Computed values

When C7H5Cl5OTi (P-1) is calculated with r²SCAN+rVV10, the mean Bader basin volume (Ti) is 8.1 Å³, the mean Bader basin volume (H) is 6.7 Å³, the mean Bader basin volume (C) is 10.7 Å³, the mean Bader basin volume (O) is 13.8 Å³ and the mean Bader basin volume (Cl) is 29.9 Å³.
We ran DFT (r2SCAN) on the SrYBS4(110) surface (#11) (terminated by B over half a plane of S and 2 S) and found that its surface energy is 0.32 J/m².
We ran DFT (r2SCAN) on Cu15Zn4In (#123) and found that its states at the Fermi level per eV per atom of its element (Cu 3d) is 0.088, its states at the Fermi level per eV per atom of its element (Zn 3d) is 0.006, its states at the Fermi level per eV per atom of its element (In 5s) is 0.083 and its states at the Fermi level per eV per atom of its element (In 5p) is 0.41.
When Zr3Se4Te2 (P-3m1) (on the lattice of Sn3Se4Te2) is calculated with r²SCAN+rVV10 (remark: without LO-TO splitting), the highest zone-center phonon frequency is 243 cm⁻¹.